DFT results

crystal  space group  method  unit-cell volume (Z = 1) [Å³]  volume per atom [Å³]
B2AsP  P-4m2, tetragonal  PET-OMat-S (machine-learned potential)  51.35  12.84